DFT results

At the HSE06+D3 level, C5FeO5 in No. 15 (biaxially strained by -1.2% in the (100) plane) shows a maximum first-shell C–neighbour separation r_max of 1.146 Å.